Calculated properties

- PtLi2O2 in Immm: r2SCAN+rVV10 lattice thermal conductivity along the a axis at room temperature from the Boltzmann transport equation with r2SCAN 28.37 W m⁻¹ K⁻¹, κ_lat,b (300 K, BTE, r2SCAN) 8.32 W m⁻¹ K⁻¹, lattice thermal conductivity along [001] at room temperature obtained by solving the BTE with r2SCAN force constants 9.66 W m⁻¹ K⁻¹, κ-weighted median phonon MFP (r2SCAN, BTE, 300 K) 30.7 nm, r2SCAN-BTE orientationally averaged lattice thermal conductivity at room temperature in the isotopically pure limit 15.59 W m⁻¹ K⁻¹, four-phonon scattering fraction for heat-carrying modes at room temperature from the Boltzmann transport equation with r2SCAN 12.5 %
- chalcopyrite MgSiAs2 in I-42d: r2SCAN+rVV10 lattice thermal conductivity along the a axis at room temperature from the Boltzmann transport equation with r2SCAN 19.69 W m⁻¹ K⁻¹, κ_lat,b (300 K, BTE, r2SCAN) 19.69 W m⁻¹ K⁻¹, lattice thermal conductivity along [001] at room temperature obtained by solving the BTE with r2SCAN force constants 19.88 W m⁻¹ K⁻¹, κ-weighted median phonon MFP (r2SCAN, BTE, 300 K) 220.3 nm, r2SCAN-BTE orientationally averaged lattice thermal conductivity at room temperature in the isotopically pure limit 19.98 W m⁻¹ K⁻¹, four-phonon scattering fraction for heat-carrying modes at room temperature from the Boltzmann transport equation with r2SCAN 10.7 %
- MgSrRaP2 in Cmc21: r2SCAN+rVV10 lattice thermal conductivity along the a axis at room temperature from the Boltzmann transport equation with r2SCAN 3.15 W m⁻¹ K⁻¹, κ_lat,b (300 K, BTE, r2SCAN) 1.16 W m⁻¹ K⁻¹, lattice thermal conductivity along [001] at room temperature obtained by solving the BTE with r2SCAN force constants 2.14 W m⁻¹ K⁻¹, κ-weighted median phonon MFP (r2SCAN, BTE, 300 K) 33.9 nm, r2SCAN-BTE orientationally averaged lattice thermal conductivity at room temperature in the isotopically pure limit 2.16 W m⁻¹ K⁻¹, four-phonon scattering fraction for heat-carrying modes at room temperature from the Boltzmann transport equation with r2SCAN 4.8 %
- rocksalt ScN in Fm-3m: DFT-r2SCAN lattice thermal conductivity along the a axis at room temperature from the Boltzmann transport equation with r2SCAN 39.38 W m⁻¹ K⁻¹, κ_lat,b (300 K, BTE, r2SCAN) 39.38 W m⁻¹ K⁻¹, lattice thermal conductivity along [001] at room temperature obtained by solving the BTE with r2SCAN force constants 39.38 W m⁻¹ K⁻¹, κ-weighted median phonon MFP (r2SCAN, BTE, 300 K) 46.1 nm, r2SCAN-BTE orientationally averaged lattice thermal conductivity at room temperature in the isotopically pure limit 39.40 W m⁻¹ K⁻¹, four-phonon scattering fraction for heat-carrying modes at room temperature from the Boltzmann transport equation with r2SCAN 5.0 %; vs measured: thermal conductivity 27.9 W/(m K) (cubic)